Calculated properties

## RbNpVO6 in C2
r2SCAN results
saturation magnetic polarisation J$_{s}$: 0.069 T

## monoclinic LiNi$_{2}$Br$_{6}$ in C2/m
r2SCAN+U+rVV10 results
saturation magnetic polarisation J$_{s}$: 0.17 T
electron spin polarisation at ε$_{F}$: 74 %

## NaZnF4 in P21/c
r2SCAN results
saturation magnetic polarisation J$_{s}$: 0.15 T

## orthorhombic RbVO(PO$_{4}$) in P2$_{1}$2$_{1}$2$_{1}$
r2SCAN+U results
saturation magnetic polarisation J$_{s}$: 0.093 T

## orthorhombic TiMnAs in Pnma
r2SCAN results
saturation magnetic polarisation J$_{s}$: 0.55 T
electron spin polarisation at ε$_{F}$: -49 %

## cubic PbNpF$_{6}$ in Fm$\bar{3}$m
r2SCAN+U results
saturation magnetic polarisation J$_{s}$: 0.18 T

## trigonal LiSrVF$_{6}$ in P$\bar{3}$1c
r2SCAN+U results
saturation magnetic polarisation J$_{s}$: 0.19 T

## Y2Co15Cu2 in R-3m
r2SCAN results
saturation magnetic polarisation J$_{s}$: 1.22 T
electron spin polarisation at ε$_{F}$: -55 %

## ZrVNi in Imma
r2SCAN results
saturation magnetic polarisation J$_{s}$: 0.12 T
electron spin polarisation at ε$_{F}$: 16 %

## rhombohedral PdPt$_{2}$Cu in R$\bar{3}$m
r2SCAN results
saturation magnetic polarisation J$_{s}$: 0.14 T
electron spin polarisation at ε$_{F}$: -36 %

## trigonal LaMgOsO$_{6}$ in P312
r2SCAN results
saturation magnetic polarisation J$_{s}$: 0.097 T
electron spin polarisation at ε$_{F}$: 100 %

## K2CrF6 in P63mc
r2SCAN+U results
saturation magnetic polarisation J$_{s}$: 0.18 T